Computed values

Q: What does r2SCAN give for MgVFe4 (F-43m)?
A: The wavelength of the reflectance dip is 490 nm and the reflectivity at the bottom of the spectral dip is 55 %.